Formula	Symmetry	Case	Method	HSE06 lattice thermal conductivity κ_lat at room temperature, averaged over x, y and z [W/m-K]	HSE06-BTE phonon thermal conductivity at room temperature, minimised over all directions [W/m-K]	Lattice thermal conductivity anisotropy ratio κ_max/κ_min at room temperature (BTE, HSE06)	Mean relative phonon linewidth at room temperature (BTE, HSE06) [%]	Ratio of coherences' conductivity κC to total lattice thermal conductivity at room temperature (Boltzmann equation, HSE06) [%]
Cs₃Nd(PO₄)₂	No. 11	temperature: 300	Boltzmann equation in the hybrid HSE06	0.695	0.47	2.08	4.31	33.52